Calculated properties

We ran r2SCAN on VSnSb (space group Fmmm) and found that its theoretical band gap is 0.00 eV.